First-principles data

Crystal, Space group, Method, Magnetic moment [μB per formula unit]
K7I5, C2/m, HSEsol, 0.00